Calculated properties

With r²SCAN, we obtain for Sr3Pd4As4 (Pmmm) a mean Bader basin volume (Sr) of 18.4 Å³, a mean Bader basin volume (Pd) of 22.2 Å³ and a mean Bader basin volume (As) of 23.6 Å³.
With r2SCAN+rVV10 shifted to the HSE06 gap, we obtain for Rb$_{2}$CaH$_{2}$Cl$_{2}$ (#139) a refractive index at long wavelengths of 1.63, an electronic permittivity of 2.66, a refractive index at 589 nm of 1.66, a birefringence at long wavelengths of 0.013, a birefringence at 589 nm of 0.014 and a Abbe number of 36.
Calculations on V3Al (P4/mmm) with r2SCAN+rVV10 yield a density of states within about 0.4 eV of the Fermi level of 0.796 states/eV per atom.
With r²SCAN, we obtain for PdPuS$_{2}$ (#14) a sizes of spin moments (with spin-orbit coupling, Pd) of 0.13 μB and a sizes of spin moments (with spin-orbit coupling, Pu) of 4.27 μB.